| Formula | Space group | Case | Theory | Remark | ΔHf [eV per atom] | experiment |
|---|---|---|---|---|---|---|
| YCr2B6 | No. 71 | - | r2SCAN | - | -0.6 | - |
| Pd6PtSn12 | No. 148 | - | r2SCAN | - | -0.3 | - |
| Ni6PtCu2 | No. 12 | - | r2SCAN | - | 0.0 | - |
| CuO | No. 131 | - | r2SCAN | - | -0.8 | CuO (C2/c): formation enthalpy -156.1 kJ/mol (298 K) |
| MgHg3Se2Te2 | P3m1 | - | PET-OMat-S (machine-learned potential) | - | -0.3 | - |
| CTe7S16 | No. 166 | - | HSE06+D3 | - | 0.4 | - |
| BaIn3Bi2 | No. 12 | - | r2SCAN+rVV10 | - | -0.4 | - |
| Lu2RuCu3Si4 | Pma2 | no spin | r2SCAN | - | -0.6 | - |
| Ta4GaGeC2 | No. 187 | - | r2SCAN | - | -0.6 | - |
| Ag5BiS4 | No. 59 | - | r2SCAN | - | -0.1 | - |
| KLiCdS2 | C2/m | - | r2SCAN | - | -1.2 | - |
| Ti2IrIn | No. 123 | - | r2SCAN | - | -0.6 | - |
| C24H18Cl4N2O8 | No. 2 | - | r2SCAN+rVV10 | - | -0.3 | - |
| cubic Na2S | - | - | PBE | - | -1.1 | formation enthalpy -364.8 kJ/mol (298 K) |
| AgInSn5 | No. 123 | - | PET-MAD-S 1.6 (machine-learned potential) | - | 0.2 | - |
| RaAtBr | Pnma | - | r2SCAN+rVV10 | - | -2.2 | - |
| Ba2CuAgP2 | No. 187 | - | r2SCAN+rVV10 | - | -0.9 | - |
| PdPtBi6 | No. 12 | - | r2SCAN+rVV10 | - | -0.1 | - |
| sulvanite-type Cu3NbSe4 | - | - | r2SCANh | - | -0.7 | - |
| CoPa2S6 | P21/c | - | r2SCAN | - | -1.5 | - |
| Fe5Ge2 | C2/m | - | r2SCAN | - | 0.0 | - |
| Sc4NiRu2Zn | R-3m | - | r2SCAN | - | -0.5 | - |
| CsCuCl3 | No. 12 | - | r2SCAN+rVV10 | - | -1.5 | - |
| AcNp2O8 | No. 12 | - | r2SCAN | - | -3.0 | - |
| TaPt2B | No. 164 | - | r2SCAN | - | -0.6 | - |
| Zr3TaCo8 | R3m | - | r2SCAN | - | -0.2 | - |
| ScNi2Sb | No. 225 | - | PBEsol | - | -0.6 | - |
| Ti2Fe5SiB2 | No. 127 | - | r2SCAN | - | -0.4 | - |
| CrCu3Te4 | P-43m | - | HSE06 | doubtful: it includes the strain energy of another functional's geometry | -0.1 | - |
| Y3SbS6 | R-3 | - | r2SCAN+rVV10 | - | -1.8 | - |
| NiTi3Te6 | No. 148 | - | r2SCAN | - | -0.7 | - |
| Ti2RhAl5 | No. 12 | - | RPA@r2SCAN | - | -0.4 | - |